DFT results

Formula & Space group & Case & Functional & HSE06 Boltzmann-transport mean phonon thermal conductivity at 300 K with mass substitution on one element [W/(m K)] & Largest eigenvalue of the κl tensor at 300 K (Peierls–Boltzmann equation, HSE06, mass of one species rescaled) [W/(m K)] & Lattice thermal conductivity along the least conductive direction at 300 K (BTE, HSE06, atomic mass of one element changed) [W/(m K)] & Lattice thermal conductivity anisotropy ratio κ_max/κ_min at 300 K (BTE, HSE06, one element's mass changed) & Directionally averaged lattice thermal conductivity of the isotopically pure crystal at 300 K from the Boltzmann transport equation using HSE06, with an altered atomic mass for one element [W/(m K)] & HSE06-BTE average phonon linewidth normalized by frequency at 300 K with mass substitution on one element [%] \\
\hline
monoclinic VMgBiO5 & P21/c & temperature: 300, mass of: Bi, mass: 45.0 & Boltzmann equation in the hybrid HSE06, with Bi's mass set to 45 & 3.26 & 3.74 & 2.71 & 1.38 & 3.26 & 3.23 \\